Simulation summary

Q: What does r2SCAN+SOC give for mobile electrons in orthorhombic Sc2Mo3O12?
A: The S at carrier concentration 1e+18 cm⁻³ and T = 600 K is -688 uV/K, the S at carrier concentration 1e+19 cm⁻³ and T = 600 K is -490 uV/K, the S at carrier concentration 1e+20 cm⁻³ and T = 600 K is -293 uV/K and the S at carrier concentration 1e+21 cm⁻³ and T = 600 K is -109 uV/K.

Q: What does r2SCAN+SOC give for mobile electrons in CaTiWO6 (calcium titanium tungsten oxide) (space group P-31c, #163) (remark: The electrons are so heavy that they may hop rather than move in bands, which the calculation assumes)?
A: The S at carrier concentration 1e+18 cm⁻³ and T = 600 K is -902 uV/K, the S at carrier concentration 1e+19 cm⁻³ and T = 600 K is -704 uV/K, the S at carrier concentration 1e+20 cm⁻³ and T = 600 K is -506 uV/K and the S at carrier concentration 1e+21 cm⁻³ and T = 600 K is -308 uV/K.

Task: estimate the HSE06+SOC result for p-type carriers in YAsSe (space group Pnma, #62).
Answer: S at carrier concentration 1e+18 cm⁻³ and T = 600 K -51 uV/K, S at carrier concentration 1e+19 cm⁻³ and T = 600 K 48 uV/K, S at carrier concentration 1e+20 cm⁻³ and T = 600 K 55 uV/K and S at carrier concentration 1e+21 cm⁻³ and T = 600 K 69 uV/K

Task: estimate the HSE06+SOC result for p-type carriers in Ga4SnO8 (gallium tin oxide) (space group C2/m, #12).
Answer: S at carrier concentration 1e+18 cm⁻³ and T = 600 K 777 uV/K, S at carrier concentration 1e+19 cm⁻³ and T = 600 K 579 uV/K, S at carrier concentration 1e+20 cm⁻³ and T = 600 K 380 uV/K and S at carrier concentration 1e+21 cm⁻³ and T = 600 K 182 uV/K

Task: estimate the HSE06+SOC result for p-type carriers in Sr5As2P6 (space group C2/m, #12).
Answer: S at carrier concentration 1e+18 cm⁻³ and T = 600 K 657 uV/K, S at carrier concentration 1e+19 cm⁻³ and T = 600 K 460 uV/K, S at carrier concentration 1e+20 cm⁻³ and T = 600 K 269 uV/K and S at carrier concentration 1e+21 cm⁻³ and T = 600 K 119 uV/K

Task: estimate the r2SCAN+SOC result for holes in Sr2C3 (space group Fdd2) (remark: The undoped crystal's own electrons and holes change the coefficient by 10 μV/K or more up to 10¹⁸ per cm³ at 900 K, and the second set's often at heavier doping and lower temperature too. Those values hang on the gap, and on giving electrons and holes the same relaxation time. r2SCAN usually makes a gap too narrow. HSE06 gives these bands a gap of 1.70 eV).
Answer: S at carrier concentration 1e+18 cm⁻³ and T = 600 K 672 uV/K, S at carrier concentration 1e+19 cm⁻³ and T = 600 K 474 uV/K, S at carrier concentration 1e+20 cm⁻³ and T = 600 K 280 uV/K and S at carrier concentration 1e+21 cm⁻³ and T = 600 K 114 uV/K

Task: estimate the r2SCAN+SOC result for mobile electrons in Cu2HgSiSe2S2 (space group Fmm2, #42) (remark: The undoped crystal's own electrons and holes change the coefficient by 10 μV/K or more up to 10¹⁸ per cm³ at 600 K and up to 10¹⁹ at 900 K, and the second set's often at heavier doping and lower temperature too. Those values hang on the gap, and on giving electrons and holes the same relaxation time. r2SCAN usually makes a gap too narrow. HSE06 gives these bands a gap of 1.30 eV).
Answer: S at carrier concentration 1e+18 cm⁻³ and T = 600 K -360 uV/K, S at carrier concentration 1e+19 cm⁻³ and T = 600 K -197 uV/K and S at carrier concentration 1e+20 cm⁻³ and T = 600 K -110 uV/K

Q: What does r2SCAN+SOC give for holes in AgBiF4 (space group P4/mmm) (remark: The holes are so heavy that they may hop rather than move in bands, which the calculation assumes)?
A: The S at carrier concentration 1e+18 cm⁻³ and T = 600 K is 873 uV/K, the S at carrier concentration 1e+19 cm⁻³ and T = 600 K is 674 uV/K, the S at carrier concentration 1e+20 cm⁻³ and T = 600 K is 476 uV/K and the S at carrier concentration 1e+21 cm⁻³ and T = 600 K is 278 uV/K.